DFT results

## Ti3Co7 (C2/m)
MACE-MPA-0 (machine-learned potential) results
incompressibility: 186 GPa

## Hf3Mo3As2P (P-62m)
r²SCAN results
incompressibility: 202 GPa